Calculated properties

At the HSE06+BSE level, K₂Zr₂O₅ (potassium zirconium oxide) (C2/m, monoclinic) (in the K₂Ti₂O₅ lattice) shows a binding energy of the lowest Q = 0 exciton of 1.282 eV, an energy of the first bright exciton of 4.242 eV, a 589 nm reflectivity of 9.552 % and a refractive index at a wavelength of 589 nm of 1.895. At the DFT-r2SCAN level, Ta4Nb3Fe (P4/mmm) shows a zz component of the Fe electric-field-gradient tensor in its principal axis system of -4.15 ×10²¹ V/m² and a Fe-site field-gradient asymmetry parameter of 0.00. At the MACE-MPA-0+D3(BJ) (machine-learned potential) level, ordered Hf₀.₂₅Ti₀.₇₅NBr (Pm, monoclinic) shows a ΔEf of -1.67 eV per atom. At the HISS level, CaSb2O4 (C2/m) shows a calculated smallest direct gap of 4.470 eV and a hole effective mass mh* harmonically averaged over directions of 1.245 m_0. According to DFT-r2SCAN, the Zr-Pd-Al compound ZrPd₁₂Al₃ (P4/mmm, tetragonal) has a Drude plasma frequency of 3.58 eV, a r.m.s. Fermi speed of 3.42 ×10⁵ m/s, a product of resistivity and mean free path of 15.6 ×10⁻¹⁶ Ω m², an ωp,min of 2.47 eV, a maximum plasma frequency of 4.03 eV and a ρλ along the most favorable axis of 13.1 ×10⁻¹⁶ Ω m². According to r²SCAN+U, Ra₃Fe₂CmO₉ (P3̄m1, trigonal) has an energy above the convex hull of 35 meV/atom, a calculated density of 9.12 g/cm3, a total magnetization of 0.00 μB per formula unit and an energy of formation including the spin-orbit interaction of -2.445 eV per atom. According to DFT-r2SCAN, Sc₂TiBiO₆ (scandium titanium bismuth oxide) (R3, rhombohedral) has a ΔEf of -3.00 eV per atom. According to DFT (LDA), ordered GaTe₀.₅S₀.₅ (P6₃mc, hexagonal) has an electron effective mass m* of 0.20 m_0. At the DFT-r2SCAN level, V3Mo3Ru (P21/m) shows an intensity reflection coefficient at 450 nm of 59 %, an intensity reflection coefficient at 550 nm of 61 %, an intensity reflection coefficient at 633 nm of 63 % and an intensity reflection coefficient at 650 nm of 63 %. According to r²SCAN with HSE06 band edges, the Sn_In defect in LiInMo₃O₈ (lithium indium molybdenum oxide) (P3m1, trigonal) (growth conditions giving the lowest defect formation energy) (remark: further charges may be stable) has a formation energy (EF = Eg/2) of -0.12 eV. At the DFT-HSE06 level, a nearest-neighbor F_O–W_In pair in InGaZnO₄ (indium gallium zinc oxide) (P2/m, monoclinic) (atomically ordered alloy) (remark: F_O–W_In(+4) may not be converged) shows a total spin moment for q = +4 of 0 Bohr magnetons. According to r²SCAN+rVV10 with HSE06 band edges, the Si_N defect in C₄H₆AgN₃ (I4̄2d, tetragonal) (reduced coordinates (0.12, 0.72, 0.23), position 16e) has an ε(0/+) − Ev of 0.35 eV, an Ec − ε(0/+) of 3.92 eV, an ε(−/0) − Ev of 2.00 eV and an Ec − ε(−/0) of 2.28 eV. According to DFT-r2SCAN, the Mg-Cu-In compound Mg₂Cu₃In₃ (P6₃/mcm, hexagonal) has a V/N of 18.5 Å³/atom. According to r²SCAN+rVV10, the 119Sn Mössbauer spectrum of SnTeSe4 (P2/m) has a Sn isomer shift δ (vs. CaSnO₃ or SnO₂) of 1.40 mm/s, a quadrupole splitting ΔEQ of Sn of -0.03 mm/s, a zz component of the Sn electric-field-gradient tensor in its principal axis system of 0.35 ×10²¹ V/m² and a Sn-site field-gradient asymmetry parameter of 0.93. According to PET-OMat-S (machine-learned potential), Ba2AlTe4 (P21/m) has a K0 of 24 GPa. According to r²SCAN with HSE06 band edges, the S_O defect in Li₄UO₅ (lithium uranium oxide) (I4/m, tetragonal) (8h site at (0.09, 0.71, 0)) has a free-to-bound emission linewidth at 300 K (electron capture in charge state +1) of 0.54 eV.